Calculations on chromium vanadium sulfide (CrV3S6) (space group P6_322) with DFT (r2SCAN) yield an energy above the ground-state hull of 58 meV atom⁻¹, a cohesive energy (E_coh) of 4.65 eV atom⁻¹, a D(EF) of 0.08 per eV per atom, a band-structure Sommerfeld coefficient γ_band of 1.8 mJ/(mol K²) and a calculated density of 4.05 g/cm³.